DFT results

With r²SCAN, we obtain for La2Cu7Zn2Al (space group P2/m) an interband ε2 at 3 eV of 9.9 and an interband ε2 at 5 eV of 8.2. With r²SCAN, we obtain for trigonal Ti2Nb4Mo3 (space group P-3m1) an interband ε2 at 0.5 eV of 192, an interband ε2 at 0.75 eV of 76, an interband ε2 at 1 eV of 33, an interband ε2 at 1.25 eV of 22, an interband ε2 at 1.5 eV of 21 and an interband ε2 at 2 eV of 24. With r²SCAN, we obtain for cubic Co3Sn7 (space group Im-3m) an interband ε2 at 3 eV of 30 and an interband ε2 at 5 eV of 9.5. Calculations on tetragonal Sr2Pd4Sb3P (space group P-4m2) with r²SCAN yield an interband ε2 at 3 eV of 4.8 and an interband ε2 at 5 eV of 7.0.